Pt2 Sb2 Sr1 (C2/m, no. 12) / r²SCAN / Pt 5d electron count per atom (filled states): 9.2 / occupied Pt 5d band center relative to the Fermi level: -3.59 eV / Sb 5s electron count per atom (filled states): 1.7 / occupied Sb 5s band center relative to the Fermi level: -10.08 eV / Sb 5p electron count per atom (filled states): 3.6 / occupied Sb 5p band center relative to the Fermi level: -4.05 eV
Ga1 La2 Pd4 Si3 (P-4m2, no. 115) / r²SCAN / La 5d electron count per atom (filled states): 2.1 / occupied La 5d band center relative to the Fermi level: -2.55 eV / La 4f electron count per atom (filled states): 0.2 / occupied La 4f band center relative to the Fermi level: -2.08 eV / Pd 4d electron count per atom (filled states): 9.2 / occupied Pd 4d band center relative to the Fermi level: -3.81 eV
La1 Mg6 Ni6 (Immm, no. 71) / r²SCAN / La 5d electron count per atom (filled states): 3.1 / occupied La 5d band center relative to the Fermi level: -2.15 eV / La 4f electron count per atom (filled states): 0.2 / occupied La 4f band center relative to the Fermi level: -1.52 eV / Ni 3d electron count per atom (filled states): 9.0 / occupied Ni 3d band center relative to the Fermi level: -1.57 eV
NaReF8 (P4/nmm) / r²SCAN / Re 5d electron count per atom (filled states): 3.4 / Re 5d-band center vs. VBM (occupied states): -5.52 eV / F 2p electron count per atom (filled states): 5.4 / F 2p-band center vs. VBM (occupied states): -2.30 eV